DFT-r2SCAN gives a statistically disordered mixed crystal of Sc$_{0.25}$Ti$_{0.75}$Pd$_2$In [No. 225] a volume per atom of 17 Å3/atom. r2SCAN+rVV10 with HSE06 band edges predicts that YOF(0001) with a c-BN(110) overlayer has a valence band offset ΔE$_v$ (positive if lower in YOF) of 1.04 eV and a conduction band offset ΔE$_c$ (positive if lower in YOF) of 0.17 eV. Measurements on Y3Ga5O12 (Ia-3d) find a band gap of 6.6 eV (garnet, 298 K). PBE0 predicts that Y3Ga5O12 [Ia-3d] (on the r2SCAN structure) has a theoretical band gap of 6.1 eV. DFT-r2SCAN gives the Vac$_{In}^{×}$ defect (site 4 of 6) in trigonal In$_6$P$_2$As$_3$Sb [No. 156] (supercell size: 36 atoms, reference: pure elements) a defect formation energy of 0.2 eV. DFT-r2SCAN predicts that rhombohedral Ti$_7$Co$_6$ [No. 166] has a d(log moment)/d(log volume) of 11.1 and a bulk modulus (K) of 159 GPa. DFT-r2SCAN predicts that monoclinic Na$_3$Au$_2$Sn$_4$ [No. 12] has an unscreened Drude ħω_p of 3.22 eV, a smallest principal Drude plasma energy ħω_p of 2.03 eV, a lowest plasmon frequency of 11.60 eV, a solar energy absorption of an opaque layer of 49 %, a visible light transmittance of a 10 nm film of 16 % and an energy width ΔE of the hyperbolic window of 0.04 eV. DFT-r2SCAN predicts that monoclinic MgLa$_2$ZrO$_6$ [No. 12] has a mean distance between the zirconium site and the 6 closest atoms of 2.088 Å. DFT-HSE06 predicts that the H$_{i}$ defect in rhombohedral CdGaSbSe [No. 160] (remark: further charges may be stable) has an ε(1+/1−) − E$_v$ of 0.96 eV and an E$_c$ − ε(1+/1−) of 0.01 eV. DFT-r2SCAN gives monoclinic K$_3$Y$_2$ScO$_6$ [No. 12] a volume per atom of 15 Å3/atom. DFT-r2SCAN gives orthorhombic TiAsTe [No. 71] an interband ε$_2$ at 3 eV of 24 and an interband ε$_2$ at 5 eV of 9.3. strained cells' levels (r2SCAN, without spin-orbit coupling) predicts that triclinic Cu$_2$ZnSiSe$_2$S$_2$ [No. 1] (temperature: 600, bands: hse06, carriers: holes, doping: 19) has a hole deformation potential Ξ$_h$ of 1.3 eV. DFT-HSE06 predicts that CeBi2O4Cl [P4/mmm, #123] has a theoretical band gap of 0.0 eV. DFT-r2SCAN predicts that wurtzite-stannite Cu$_2$ZnSiSe$_4$ ((010) in-plane biaxial strain of +2%, no out-of-plane cell relaxation) has an energy difference ΔE with respect to the unstrained lattice of 8.184 meV/atom and a mean in-plane stress (negative in compression) of 3.032 GPa. DFT-r2SCAN gives Hf2Ni on α-Ga2O3(0001) a specific interface energy γ$_i$ of -4.73 J/m^2. DFT-r2SCAN gives tetragonal CeThS$_4$ [No. 123] a convex hull distance ΔE$_{hull}$ of 28 meV/atom, a cohesive energy E$_c$ of 5.79 eV per atom, a mass per unit volume of 5.72 g/cm3 and a formation energy E$_f$ calculated with spin–orbit coupling (SOC) of -2.165 eV per atom. r2SCAN+rVV10 gives rhombohedral La$_2$Ga$_2$Te [No. 166] a volume per atom of 28 Å3/atom. DFT-r2SCAN gives monoclinic Ca$_2$GaSn$_2$ [No. 12] a theoretical band gap of 0.0 eV. DFT-r2SCAN gives orthorhombic Y$_3$ONTe$_2$ [No. 62] a mean phonon frequency ⟨ω⟩ for Y atoms of 162 1/cm, a mean phonon frequency ⟨ω⟩ for O atoms of 413 1/cm, a mean phonon frequency ⟨ω⟩ for N atoms of 468 1/cm and a mean phonon frequency ⟨ω⟩ for Te atoms of 97 1/cm. HSE06+D3(BJ) gives AsPTe3 [C2/m] a volume per atom of 25 Å3/atom. r2SCAN with HSE06 band edges gives the Co$_{Si}$ defect in 3C-SiC [No. 216] (under the most favorable growth conditions for the defect) a formation energy for E$_F$ in the middle of the band gap of 3.48 eV. r2SCAN+rVV10 predicts that SiC$_2$N$_4$(111) on a rhombohedral Al$_2$O$_3$(0001) substrate has a closest atomic contact across the interface of 1.64 Å. r2SCAN shifted to the HSE06 gap gives K2PaF6 [P42/mnm] an index of refraction at 589 nm for light polarized perpendicular to the c-axis of 1.41 and an index of refraction along c at a wavelength of 589 nm of 1.42. In experiments on unstrained ZrS2 (1T, P-3m1), the band gap is 1.68 eV. DFT-r2SCAN predicts that hexagonal ZrS$_2$ [No. 186] (+2% [11-20] uniaxial strain) has a theoretical band gap of 1.4 eV. DFT-r2SCAN predicts that SmNi2As2 [I4/mmm, #139] has a volume per atom of 16 Å3/atom. r2SCAN+rVV10 gives monoclinic CaSn$_3$S$_4$ [No. 6] a volume per atom of 24 Å3/atom. DFT-r2SCAN gives monoclinic Au$_5$In$_2$ [No. 12] an optical reflectivity R at 450 nm of 74 %, an optical reflectivity R at 550 nm of 78 %, an optical reflectivity R at 633 nm of 78 % and an optical reflectivity R at 650 nm of 79 %. PET-OMat-S (machine-learned potential) gives Cd5SSeTe3 [R3m] a volume per atom of 33 Å3/atom. DFT-r2SCAN gives trigonal Zn$_2$SnF$_6$ [No. 162] an EFG V$_{zz}$ (F) of -6.64 ×10²¹ V/m² and a (V$_{xx}$ − V$_{yy}$)/V$_{zz}$ at the F site of 0.15. DFT-r2SCAN gives Y4RhAl [F-43m] an optical reflectivity R at 450 nm of 56 %, an optical reflectivity R at 550 nm of 53 %, an optical reflectivity R at 633 nm of 47 % and an optical reflectivity R at 650 nm of 48 %. r2SCAN+rVV10 predicts that tetragonal C$_{29}$H$_{32}$N$_4$O$_4$ [No. 82] has a magnitude of C$_Q$(N) of 4.29 MHz and a position of the highest-frequency peak in the nitrogen NQR spectrum of 3.50 MHz. DFT-r2SCAN predicts that trigonal RbLiHfF$_6$ [No. 163] has a convex hull distance ΔE$_{hull}$ of 29 meV/atom, a cohesive energy E$_c$ of 5.23 eV per atom, a mass per unit volume of 4.17 g/cm3 and a formation energy E$_f$ calculated with spin–orbit coupling (SOC) of -3.677 eV per atom. DFT-r2SCAN predicts that antimony-121 Mössbauer spectra of rhombohedral Mg$_2$Pd$_4$CuSb [No. 166] has a Sb isomer shift δ (vs. InSb) of 2.04 mm/s and a nuclear quadrupole coupling constant of antimony of 0.11 mm/s.